crystal & symmetry & system & lab value & theory & remark & result \\
\hline
RbYSe4 & P4/nbm & - & - & HSE06 & - & theoretical minimum direct energy gap 2.11 eV; theoretical band-gap energy (incl. SOC) 1.25 eV \\
trigonal palladium gold antimonide (PdAu$_{2}$Sb$_{6}$) & P-31m & - & - & r²SCAN+rVV10 & - & formation energy from the elements -0.09 eV atom⁻¹ \\
Fm-3m NbN(100) on I-42d CuPN2(101) & - & - & - & r²SCAN+rVV10 & - & minimum distance across the interface d$_{min}$ 1.88 angstrom; dipole potential step across the interface -1.95 eV \\
monoclinic Hg$_{3}$SbBr$_{3}$ & Pm & - & - & r²SCAN+rVV10 & - & m$_{dh}$* 0.62 m_e; N$_{v}$ at room temperature 1.2e+19 cm^-3; valence-band separation E$_{v1}$ − E$_{v2}$ 0.54 eV \\
tetragonal silver copper scandium selenide (AgCuSc$_{2}$Se$_{4}$) & I-42m & - & - & r2SCAN & - & lowest q = 0 optical phonon frequency ν$_{opt}$ (minus sign if imaginary) 26.71 cm-1; orientationally averaged electronic relative permittivity ε$_{r}$,∞ 7.196; static refractive index n(0) averaged over directions 2.682 \\
AlB2-type CrB2 & P6/mmm & - & formation enthalpy = -31 kcal/mol (C32, hexagonal) & BLYP & - & formation energy from the elements -0.26 eV atom⁻¹ \\
rhombohedral Ba$_{3}$AlB$_{3}$O$_{9}$ & R-3 & point defect H$_\text{i}$ & - & r²SCAN with HSE06 band edges & - & (+1/-1) defect level above the top of the valence band 3.46 eV; (+1/-1) defect level below the bottom of the conduction band 2.89 eV \\
kieserite-type ZnSeO$_{4}$·H$_{2}$O & - & - & - & r²SCAN shifted to the HSE06 gap & - & direct absorption edge (α = 1 μm⁻¹) 5.96 eV; theoretical absorption onset energy minus bandgap 0.85 eV; direct absorption edge (α = 10 μm⁻¹) 6.54 eV; direct contribution to the absorption coefficient at 589 nm 0.00 per μm; maximum theoretical PV efficiency for a 0.5-micrometer-thick absorber (direct absorption only) 0.0 % \\
TlIrOCl4 & C2/m & - & - & r²SCAN+rVV10 & - & Fermi-level DOS including spin-orbit effects 0.40 per eV per atom \\
cubic barium palladium silicide (BaPd$_{4}$Si$_{12}$) & Im-3 & - & - & r2SCAN & - & real relative permittivity (n² − k²) at 633 nm 0.52; absorptive part ε$_{2}$ of the complex permittivity for 633 nm light 21 \\
NaCu3HfSe4 & P-43m & - & - & HSE06 & - & theoretical minimum direct energy gap 2.79 eV; volumetric mass density 5.39 g cm⁻³; energy relative to competing phases 29 meV/atom \\
amorphous Si$_{0.7}$Mg$_{0.3}$O$_{x}$N$_{y}$ (N/(N+O) = 0.31) & - & - & - & r²SCAN+rVV10 & a learned potential made the glass; this method failed its lab check; its conductivities tend to be low & Allen–Feldman thermal conductivity κ$_{AF}$ at T = 600 K 1.35 W m⁻¹ K⁻¹ \\